When hexagonal In3Mg6La2 [P-62m] is calculated with r²SCAN, the bare intraband plasma frequency ħω_p is 2.93 eV, the minimum Drude plasma frequency over polarization directions is 2.76 eV, the lowest plasmon frequency is 11.25 eV, the −ε′/ε″ (633 nm) is 0.30, the solar absorptivity of the opaque material is 39 % and the visible light transmission (VLT) through a 10 nm film is 25 %.

When triclinic US2O9 [P-1] is calculated with r2SCAN+rVV10, the cell volume per atom is 14 Å³/atom.

When Ga4TeSeS2 [Cm] (+2% biaxial strain in the (100) plane) is calculated with vdW-DF-C09, the cell volume per atom is 25 Å³/atom.

We ran r²SCAN on monoclinic TiZr2In2S6 [C2/m] and found that its net spin moment is 0.0 Bohr magnetons per atom.

We ran PBEsol on a P-for-Si substitution (site 2 of 4) in tetragonal CSi7 [P-4m2] (1 in 28) and found that its average DOS within approximately ±0.4 eV of the Fermi level is 0.123 states/eV per atom.

When Al on Sc's site next to F on O's site in cubic Sc2O3 [Ia-3] is calculated with HSE06, the E(+1/0) - E_VBM is 5.35 eV, the E_CBM - E(+1/0) is 0.35 eV, the E(0/−1) - E_VBM is 5.40 eV and the E_CBM - E(0/−1) is 0.29 eV.

When As8Se9 [R-3m] is calculated with r2SCAN+rVV10, the C11 is 120 GPa, the C12 is 31.6 GPa, the C13 is 23.3 GPa, the C33 is 34.3 GPa, the C44 is 19.6 GPa and the C14 is -10.2 GPa.

When FeTh2Se5 [C2/c] (at 600 K) is calculated with r²SCAN, the lattice contribution to the thermal conductivity is 0.74 W m-1 K-1, the κ_L (isotopically pure) is 0.74 W m-1 K-1, the κ_ph with boundary scattering for 100 nm grains is 0.67 W m-1 K-1, the lattice thermal diffusivity is 0.45 mm²/s, the constant-volume heat capacity is 1.66 MJ/(m³ K) and the heat-capacity-weighted anharmonic phonon linewidth as a percentage of frequency is 6.3.

We ran vdW-DF-cx on Ga3Al2N4Sb [R3m] (remark: doubtful) and found that its average DOS within approximately ±0.2 eV of the Fermi level is 0.143 states/eV per atom.

We ran PBEsol on BaAg2HfTeS2Se [P1] and found that its cell volume per atom is 27 Å³/atom.

We ran MS-B86bl on Co2Si [Fm-3m] (remark: doubtful) and found that its net spin moment is 0.0 Bohr magnetons per atom.

When orthorhombic dicopper tin trisulfide (Cu2SnS3) [Fdd2] is calculated with r²SCAN, the 3d orbital population per Cu atom (occupied states) is 9.7, the copper 3d band centre (filled states only, Fermi level at zero) is -2.24 eV, the 5s orbital population per Sn atom (occupied states) is 1.3, the tin 5s band centre (filled states only, Fermi level at zero) is -9.11 eV, the 5p orbital population per Sn atom (occupied states) is 1.9 and the 3p orbital population per S atom (occupied states) is 4.8.